Formula  Space group  Functional  Remark  Result
hafnium(IV) oxide  C2/m  r2SCAN meta-GGA  -  elastic modulus c$_{44}$ 39.2 GPa; elastic modulus c$_{55}$ 34.1 GPa; elastic modulus c$_{66}$ 36.2 GPa; elastic modulus c$_{15}$ -0.9 GPa; elastic modulus c$_{25}$ -8.7 GPa; elastic modulus c$_{35}$ -4.7 GPa
LiAg$_{2}$TaSe$_{4}$  P-42m  r2SCAN meta-GGA  without LO-TO splitting  highest optical phonon frequency at Γ 393 cm⁻¹